L12 LaPd3 in Pm-3m was studied in DFT-PBEsol, where its cell volume (4 atoms) equals 71.50 Å³ and its volume per atom equals 17.88 Å³. Au₃Pd in P6̄m2 was studied in EAM (force field), where its volume of the conventional unit cell equals 65.90 Å³ and its number of atoms in the cell equals 4. Within DFT (r2SCAN), In₇Te in Fm3̄m is found to have a conventional cell volume of 894.7 Å³ and a number of atoms in the cell of 32. hexagonal LiBH4 in P63mc was studied in DFT (r2SCAN), where its volume of the conventional unit cell (Z = 2) equals 109.7 Å³. ordered Cd₀.₇₅Zn₀.₂₅Te in I4̄2m was studied in DFT (LDA), where its volume of the conventional unit cell equals 509.9 Å³ and its number of atoms in the cell equals 16. La15Pt44B16 in P4 was studied in DFT (r2SCAN), where its unit cell volume (75 atoms) equals 1257 Å³ and its volume per atom equals 16.76 Å³. PbGe in I4̄m2 was studied in PW91, where its unit cell volume equals 106.5 Å³ and its number of formula units Z equals 2. TaW2SiGe5 in Cm was studied in DFT-PBE, where its unit cell volume equals 280.7 Å³ and its number of atoms in the cell equals 18.